Calculated properties

When the (1 0 0) facet of copper tin iridium sulfide CuSnIrS4 [#74] (outermost layer a half layer of Sn, subsurface S) is calculated with r2SCAN, the specific surface energy is 0.70 J m⁻².
We ran r2SCAN+rVV10 on the (10-14) surface of hexagonal GeSb4Te7 [P-3m1] and found that its specific surface energy is 0.38 J m⁻².
We ran r2SCAN on the (1 1 3) facet of intermetallic Sm2CoGa8 [#123] (treated as non-magnetic) and found that its specific surface energy is 1.09 J m⁻².
We ran r2SCAN+rVV10 on the (0 0 1) facet of Zr4AsTe5 [#12] and found that its specific surface energy is 0.48 J m⁻².